DFT results

Formula  Space group  Theory  Result
GaGeRu2  P4/mmm  r2SCAN  unit-cell volume 53.96 Å³; number of atoms in the cell 4
Ba3FInO4  P-43m  r2SCAN  volume of the conventional unit cell (9 atoms) 183.8 Å³; volume per atom 20.42 Å³
Ag2CaSi2  I4/mmm  MACE-MPA-0 (machine-learned potential)  conventional cell volume (10 atoms) 196.5 Å³
Ca7Sn6  Pnma  r2SCAN  unit cell volume (52 atoms) 1594 Å³; volume per atom 30.66 Å³
CNbTa  P3m1  r2SCAN  cell volume V (3 atoms) 41.89 Å³
La3AlS  Pm-3m  PET-OMat-S (machine-learned potential)  unit-cell volume (5 atoms) 164.1 Å³
PbZnSeTe  R3m  LDA  unit cell volume (hexagonal axes, Z = 3) 382.2 Å³
MgS2Sc2Se2  C2  HSE06  unit cell volume 392.5 Å³; number of formula units Z 2
ordered PbS0.5Te0.5  P4/mmm  PET-MAD-S 1.6 (machine-learned potential)  unit cell volume (4 atoms) 124.4 Å³; volume per atom 31.11 Å³
BeLi2SnS4  I-4  PET-OMat-S (machine-learned potential)  unit-cell volume 320.6 Å³; number of formula units Z 2
SmTl  Cmcm  PBE  unit-cell volume (Z = 8) 468.5 Å³
BrClF4V2  P2/m  r²SCAN+U+rVV10  cell volume V (16 atoms) 311.8 Å³
Au6PdZn  I4/mmm  r2SCAN  unit-cell volume 267.8 Å³; number of formula units Z 2; volume per atom 16.73 Å³
AgAl2CuS4  I-4  PBE+D3  conventional cell volume 311.5 Å³; number of atoms in the cell 16
C6MoNb2TaTi2  C2  PET-OMat-S (machine-learned potential)  volume of the conventional unit cell 259.5 Å³; number of formula units Z 2
O5S2Sm2Ti2  I4/mmm  r2SCAN  unit cell volume 336.8 Å³; number of formula units Z 2